First-principles data

Formula, Symmetry, Method, net magnetization [μ_B/atom]
Tl2TcBr4Cl2, #12, r2SCAN+rVV10, 0.00